P4Ru6Sc in P-6m2, #187 by r2SCAN → K0 255 GPa
LuTiO3 in Pnma by r2SCAN+U → K0 189 GPa
AgAlMg2Se4 in I-42m, #121 by r2SCAN → K0 54 GPa
t-Na3S4Sb by r2SCAN → K0 23 GPa
Sc5NiAu4 in P4/mmm by r2SCAN → K0 116 GPa
Ge2Ni3Y2 in C2/m, #12 by r2SCAN → K0 117 GPa
HfN2V2W in P4mm, #99 by MACE-MPA-0 (machine-learned potential) → K0 273 GPa
CaCdP2Sr in Cmc21, #36 by PBEsol → K0 51 GPa
C6H4BrNO2Pb in C2/c, #15 by r2SCAN+rVV10 → K0 16 GPa
MnO2Sr in Cmc21, #36 by r2SCAN → K0 91 GPa
AgSbSe in Pnma by r2SCAN → K0 43 GPa
Ni4Sn3Sb in Pmm2 by r2SCAN → K0 127 GPa
rock-salt LaSe in Fm-3m by r2SCAN+rVV10 → K0 76 GPa [experiment: bulk modulus 74 GPa]
RbY(SeO3)2 in Pnma by r2SCAN → K0 29 GPa
LiSnY2 in P4/mmm, #123 by PET-OMAD-S (machine-learned potential) → K0 49 GPa
Ga2IrZr in Cmcm, #63 by SevenNet-l3i5 (machine-learned potential) → K0 144 GPa